At the r2SCAN+rVV10 level, Al₂S₂Se (No. 156) shows a net magnetic moment of 0.00 μB per formula unit.

At the HSE12 level, NiGaSnSiO6 (R3) (remark: another spin order may be lower) shows a net magnetic moment of 1.04 μB per formula unit.

At the PBEsol level, B₁₀Ni₉Pd₂ (No. 12) shows a net magnetic moment of 0.00 μB per formula unit.

At the r2SCAN level, Ni₄PtSe₈ (No. 12) shows a net magnetic moment of 0.00 μB per formula unit.

At the PBEsol level, Co₈IrRh₅ (No. 5) (remark: another spin order may be lower) shows a total spin moment of 13.68 μB per formula unit.

According to r2SCAN, NdMgNi2 (Pmma) (remark: 4f moments left out) has a magnetic moment per formula unit of 0.00 μB.

According to PBEsol, Tl2NiBr5 (I4mm) has a net magnetic moment of 1.00 μB/formula unit.

At the HSE06+D3 level, CO₂ phase III shows a net magnetisation of 0.00 μB per formula unit.

At the PBE+U level, Bi₃Eu₂Sn (No. 194) (remark: another spin order may be lower) shows a magnetic moment per formula unit of 14.43 μB.

At the r2SCAN+rVV10 level, Sr4ThCO4 (I4/mmm) shows a net magnetic moment of 0.00 μB/formula unit.

At the PBE+U level, FeNaO₈Sn₃ (No. 8) shows a total spin moment of 0.00 μB/formula unit.

According to PBE+U, Ga₂Gd₂Ge₅ (No. 12) has a net magnetisation per formula unit of 0.00 μ_B.

According to r2SCAN, Rh4Pd2Pt (R-3m) (remark: the magnetic order is undecided) has a net magnetic moment of 0.00 μB per formula unit.

According to r2SCAN, Ba₂IP₇ (No. 11) has a net magnetic moment of 0.00 μB/formula unit.

At the r2SCAN level, MgMnTiVO6 (P1) shows a total magnetic moment of 0.00 μB/formula unit.

According to r2SCAN0, Ca₂₄Mg₇O₃₂Zn (No. 69) has a total magnetic moment per formula unit of 0.00 μB.